{"compound": "monoclinic AgGaS3Zn", "space_group": "Cm, no. 8", "method": "DFT-r2SCAN", "bulk over shear modulus": 2.74, "longitudinal sound speed [km/s]": 4.85, "transverse sound speed [km/s]": 2.40, "mean sound speed [km/s]": 2.70, "Debye temperature [K]": 292, "minimum lattice thermal conductivity [W/(m K)]": 0.71}
{"compound": "β-ITe", "space_group": "C2/m, no. 12", "experiment": "ITe (α, P-1): Debye temperature = 111 K (calorimetric, low-temperature limit, from 1.5 to 5 K)", "method": "r²SCAN+rVV10", "bulk over shear modulus": 1.77, "longitudinal sound speed [km/s]": 2.21, "transverse sound speed [km/s]": 1.25, "mean sound speed [km/s]": 1.40, "Debye temperature [K]": 123, "minimum lattice thermal conductivity [W/(m K)]": 0.23}
{"compound": "rhodochrosite (CMnO3)", "space_group": "R-3c, no. 167", "method": "r²SCAN+U", "bulk over shear modulus": 2.33, "longitudinal sound speed [km/s]": 6.85, "transverse sound speed [km/s]": 3.57, "mean sound speed [km/s]": 4.00, "Debye temperature [K]": 546, "minimum lattice thermal conductivity [W/(m K)]": 1.6}
{"compound": "Sc2ZrSn", "space_group": "P4/mmm", "method": "DFT-r2SCAN", "remark": "metallic, and in good metals electrons carry most of the heat", "bulk over shear modulus": 1.86, "longitudinal sound speed [km/s]": 4.94, "transverse sound speed [km/s]": 2.77, "mean sound speed [km/s]": 3.08, "Debye temperature [K]": 324, "minimum lattice thermal conductivity [W/(m K)]": 0.73}